Crystal	Space group	Theory	Result
ordered Hf$_{0.5}$Zr$_{0.5}$Mn$_{2}$	P6$_{3}$mc	r²SCAN	states at the Fermi level per eV per atom of its element (Hf 5d) 0.49; states at the Fermi level per eV per atom of its element (Zr 4d) 0.47; states at the Fermi level per eV per atom of its element (Mn 3d) 0.32
Hf$_{4}$AuC$_{2}$	Cmcm	r²SCAN	states at the Fermi level per eV per atom of its element (Hf 5d) 0.52; states at the Fermi level per eV per atom of its element (Au 5d) 0.13; states at the Fermi level per eV per atom of its element (C 2p) 0.094
ScFe$_{5}$Al$_{7}$	Imm2	r²SCAN	states at the Fermi level per eV per atom of its element (Sc 3d) 0.58; states at the Fermi level per eV per atom of its element (Fe 3d) 0.47; states at the Fermi level per eV per atom of its element (Al 3p) 0.16
NbCoB$_{2}$	Pnma	r²SCAN	states at the Fermi level per eV per atom of its element (Nb 4d) 0.51; states at the Fermi level per eV per atom of its element (Co 3d) 0.73; states at the Fermi level per eV per atom of its element (B 2p) 0.092
CaAlGe	P-6m2	r²SCAN	states at the Fermi level per eV per atom of its element (Ca 3d) 0.32; states at the Fermi level per eV per atom of its element (Al 3p) 0.14; states at the Fermi level per eV per atom of its element (Ge 4s) 0.020; states at the Fermi level per eV per atom of its element (Ge 4p) 0.14
La$_{3}$Ni$_{7}$Al$_{2}$	R-3m	r²SCAN	states at the Fermi level per eV per atom of its element (La 5d) 0.54; states at the Fermi level per eV per atom of its element (La 4f) 0.076; states at the Fermi level per eV per atom of its element (Ni 3d) 0.41; states at the Fermi level per eV per atom of its element (Al 3p) 0.37
SrCa$_{2}$Ge$_{6}$	P6/mmm	r²SCAN	states at the Fermi level per eV per atom of its element (Sr 4d) 0.30; states at the Fermi level per eV per atom of its element (Ca 3d) 0.25; states at the Fermi level per eV per atom of its element (Ge 4s) 0.12; states at the Fermi level per eV per atom of its element (Ge 4p) 0.32
LaRh$_{2}$Ir	R-3m	r²SCAN	states at the Fermi level per eV per atom of its element (La 5d) 0.30; states at the Fermi level per eV per atom of its element (La 4f) 0.062; states at the Fermi level per eV per atom of its element (Rh 4d) 0.84; states at the Fermi level per eV per atom of its element (Ir 5d) 1.20
Mg2PtGe2	C2/m	r²SCAN	states at the Fermi level per eV per atom of its element (Pt 5d) 0.20; states at the Fermi level per eV per atom of its element (Ge 4s) 0.030; states at the Fermi level per eV per atom of its element (Ge 4p) 0.40
YRhAgIn	F-43m	r²SCAN	states at the Fermi level per eV per atom of its element (Y 4d) 0.63; states at the Fermi level per eV per atom of its element (Rh 4d) 0.68; states at the Fermi level per eV per atom of its element (Ag 4d) 0.074; states at the Fermi level per eV per atom of its element (In 5s) 0.051; states at the Fermi level per eV per atom of its element (In 5p) 0.58
B2 ZrIr	-	r²SCAN	states at the Fermi level per eV per atom of its element (Zr 4d) 0.71; states at the Fermi level per eV per atom of its element (Ir 5d) 0.78
RhPt2Cu	P4/mmm	r²SCAN	states at the Fermi level per eV per atom of its element (Rh 4d) 1.21; states at the Fermi level per eV per atom of its element (Pt 5d) 0.63; states at the Fermi level per eV per atom of its element (Cu 3d) 0.28
Ca$_{3}$Ir$_{2}$Ge$_{4}$	C2/m	r²SCAN	states at the Fermi level per eV per atom of its element (Ca 3d) 0.36; states at the Fermi level per eV per atom of its element (Ir 5d) 0.52; states at the Fermi level per eV per atom of its element (Ge 4s) 0.035; states at the Fermi level per eV per atom of its element (Ge 4p) 0.36
RhIr3	I4/mmm	r²SCAN	states at the Fermi level per eV per atom of its element (Rh 4d) 1.01; states at the Fermi level per eV per atom of its element (Ir 5d) 0.83
LaMgIr	Pnma	r²SCAN	states at the Fermi level per eV per atom of its element (La 5d) 0.64; states at the Fermi level per eV per atom of its element (La 4f) 0.077; states at the Fermi level per eV per atom of its element (Ir 5d) 0.23
SrCoGa$_{4}$	Pmma	r²SCAN	states at the Fermi level per eV per atom of its element (Sr 4d) 0.22; states at the Fermi level per eV per atom of its element (Co 3d) 0.62; states at the Fermi level per eV per atom of its element (Ga 4s) 0.029; states at the Fermi level per eV per atom of its element (Ga 4p) 0.24